First-principles data

| formula | space group | method | ΔEf [eV atom⁻¹] |
|---|---|---|---|
| CuAu-ordered copper aluminum disulfide | - | r2SCAN | -0.96 |
| tetragonal CaRuRhP₂ | I4̄m2 | r2SCAN-L | -0.94 |